Simulation summary

compound; space group; method; remark; result
KAgTe; P63/mmc, hexagonal; HSE06; -; unit cell volume (6 atoms) 195.6 Å³
PbMgO2; P4/nmm, tetragonal; AM05; -; unit cell volume (8 atoms) 120.0 Å³
TaVAl; Imma, orthorhombic; HSE06; -; "unit cell volume (12 atoms) 183.6 Å³; volume per atom 15.30 Å³"
BaSrAu2P2; Imm2, orthorhombic; PBEsol; -; "unit cell volume 568.3 Å³; number of formula units Z 4"
GaAl2P3; I-4m2; PBEsol; -; "unit cell volume 244.2 Å³; number of formula units Z 2"
BeZn3Se4; P-43m, cubic; r2SCAN-L; -; "unit cell volume 171.6 Å³; number of formula units Z 1"
Li3SnBi2; I41/amd, tetragonal; r2SCAN; -; "unit cell volume 568.1 Å³; number of formula units Z 4"
CrGe2; I4/mcm; r2SCAN; -; "unit cell volume 187.2 Å³; number of atoms in the cell 12; volume per atom 15.60 Å³"
astatine iodide (AtI); Cmc21, orthorhombic; r2SCAN+D4; -; "unit cell volume 398.6 Å³; number of atoms in the cell 8"
MnNbO4; P2/c, monoclinic; r2SCAN; not the ground state; unit cell volume (12 atoms) 130.7 Å³
In4GaPAs4; Imm2; PBEsol; -; "unit cell volume 529.9 Å³; number of formula units Z 2"
ScAg2Sn; P3m1, trigonal; r2SCAN; -; unit cell volume (12 atoms) 242.9 Å³
Li2Al3AsS4; I-4m2, tetragonal; r2SCAN; -; "unit cell volume 405.4 Å³; number of formula units Z 2"
Zr4AsSe2S3; C2/m, monoclinic; PBEsol; -; unit cell volume (20 atoms) 424.8 Å³
Y2Cu3Al; Cm, monoclinic; PBEsol; -; unit cell volume (12 atoms) 215.2 Å³
hafnium silicon telluride (HfSiTe); P4/nmm, tetragonal; r2SCAN+D4; -; "unit cell volume 134.7 Å³; number of atoms in the cell 6"
hexagonal rhenium diboride; -; r2SCAN; -; unit cell volume (6 atoms) 54.48 Å³
TaNO; C2/m, monoclinic; MACE-MPA-0+D3(BJ) (machine-learned potential); -; unit cell volume (24 atoms) 328.2 Å³
NaBe2As2; I4/mmm, tetragonal; PBEsol; -; "unit cell volume 170.1 Å³; number of atoms in the cell 10; volume per atom 17.01 Å³"
lanthanum disilicate (La2Si2O7); C2/m, monoclinic; SevenNet-0 (machine-learned potential); -; "unit cell volume (Z = 2) 330.1 Å³; volume per atom 15.00 Å³"
ikunolite (Bi4S3); -; r2SCAN+rVV10; -; "unit cell volume (hexagonal axes) 599.1 Å³; number of formula units Z 3"
AgSnCrSe3; Cmcm, orthorhombic; PBEsol; -; "unit cell volume 543.7 Å³; number of formula units Z 4"
Mg2La; Fd-3m, cubic; PBE; -; "unit cell volume (Z = 8) 676.0 Å³; volume per atom 28.17 Å³"
Sn3WO6; P21/m; r2SCAN; -; "unit cell volume 353.2 Å³; number of formula units Z 2"